First-principles data

compound, symmetry, system, functional, remark, result
CaO, -, -, rVV10, -, hole effective mass (harmonic mean over directions) 0.847 mₑ
Ag2LiRhH6, P-3m1, -, PBEsol, -, hole effective mass (harmonic mean over directions) 0.486 mₑ; modulus of rigidity (Hill average) 8.60 GPa; aggregate Young's modulus Y (VRH) 24.16 GPa; C11 82.79 GPa; C12 70.99 GPa; C13 10.17 GPa
CsTiTe2, C2/c, -, r²SCAN, doubtful, hole effective mass (harmonic mean over directions) 4.410 mₑ
HfTeH2, R3m, -, r²SCAN, -, hole effective mass (harmonic mean over directions) 0.273 mₑ
monoclinic KSeO2F, P21/m, -, PBEsol, -, hole effective mass (harmonic mean over directions) 2.740 mₑ
CaPbF6, R-3, -, r²SCAN, doubtful, hole effective mass (harmonic mean over directions) 8.607 mₑ
rhombohedral AlGaPbBr6, R3, -, r2SCAN+D3(BJ), -, hole effective mass (harmonic mean over directions) 1.183 mₑ
moganite (SiO2), -, +1.5% uniaxial strain along [100], MGGAC, -, hole effective mass (harmonic mean over directions) 3.152 mₑ
monoclinic ordered Cd0.5Zn0.5Se0.25S0.75, C2, -, r²SCAN, -, hole effective mass (harmonic mean over directions) 0.346 mₑ
orthorhombic C6H11AuCl2S3, P212121, -, rVV10, -, hole effective mass (harmonic mean over directions) 4.859 mₑ
C6N6O3, P21, -, rVV10, doubtful, hole effective mass (harmonic mean over directions) 5.370 mₑ
α-TeO2, -, -, HSE06, doubtful: two programs disagree under PBEsol, hole effective mass (harmonic mean over directions) 2.279 mₑ
rhombohedral KInCl3, R-3, -, PBEsol, -, hole effective mass (harmonic mean over directions) 1.375 mₑ; modulus of rigidity (Hill average) 5.75 GPa; aggregate Young's modulus Y (VRH) 15.68 GPa; C11 32.42 GPa; C12 18.79 GPa
tetragonal GaAl2As2Bi, I-4m2, -, r²SCAN, -, hole effective mass (harmonic mean over directions) 0.118 mₑ
GaNbO4, I41md, -, AM05, -, hole effective mass (harmonic mean over directions) 1.964 mₑ
trigonal LaLuCu2O4, P-3m1, -, mBEEF, doubtful, hole effective mass (harmonic mean over directions) 5.040 mₑ
SrNb2O6, Pbcn, -, PBEsol, doubtful, hole effective mass (harmonic mean over directions) 3.763 mₑ
CsKTeF6, P312, -, AK13, doubtful, hole effective mass (harmonic mean over directions) 7.987 mₑ
triclinic HfPtS4, P1, -, LDA, doubtful, hole effective mass (harmonic mean over directions) 1.010 mₑ
rhombohedral BaSr2W2O9, R3m, -, LDA, doubtful, hole effective mass (harmonic mean over directions) 1.418 mₑ
orthorhombic BaTiO3, -, -, GLLB-SC, doubtful, hole effective mass (harmonic mean over directions) 1.786 mₑ
Ga4TeSe2S, Pm, -, rev-vdW-DF2, -, hole effective mass (harmonic mean over directions) 0.229 mₑ; modulus of rigidity (Hill average) 16.46 GPa; aggregate Young's modulus Y (VRH) 41.18 GPa; highest zone-center phonon frequency of the computed cell 312.5 cm-1; ν (Hill average) 0.251
cubic CaIn2O4, Fd-3m, -, BEEF-vdW, doubtful, hole effective mass (harmonic mean over directions) 1.984 mₑ
monoclinic GeSi5, P2/c, -, GFN1-xTB (tight binding), -, hole effective mass (harmonic mean over directions) 0.288 mₑ